At the r²SCAN's bands fitted to HSE06's (with spin-orbit coupling) level, Au2InAlTe4 (I222) (temperature: 600, bands: hse06, carriers: holes, doping: 19) shows an Eg used (HSE06+SOC) of 1.56 eV.
At the r²SCAN's bands fitted to HSE06's (with spin-orbit coupling) level, half-Heusler ScNiSb (F-43m) shows an Eg used (HSE06+SOC) of 0.35 eV.
At the r²SCAN's bands fitted to HSE06's (with spin-orbit coupling) level, BaGe2O5 (barium digermanate) (Cmce) shows an Eg used (HSE06+SOC) of 3.97 eV.
According to r²SCAN's bands fitted to HSE06's (with spin-orbit coupling), Hg2SiTe4 (I-4) (temperature: 600, bands: hse06, carriers: electrons, doping: 19) has an Eg used (HSE06+SOC) of 1.01 eV.
At the r²SCAN's bands fitted to HSE06's (with spin-orbit coupling) level, Y3GaS6 (Cmc21) shows an Eg used (HSE06+SOC) of 3.05 eV.
At the r²SCAN's bands fitted to HSE06's (with spin-orbit coupling) level, WTe2 (R3m) shows an Eg used (HSE06+SOC) of 0.83 eV.
According to r²SCAN's bands fitted to HSE06's (with spin-orbit coupling), Ba4ZnGa12Ge4P6 (I-43m) (temperature: 600, bands: hse06, carriers: electrons, doping: 19) has an Eg used (HSE06+SOC) of 1.09 eV.
At the r²SCAN's bands fitted to HSE06's (with spin-orbit coupling) level, Ge3Te2Se (P3m1) (temperature: 900, bands: hse06, carriers: electrons, doping: 19) shows an Eg used (HSE06+SOC) of 0.57 eV.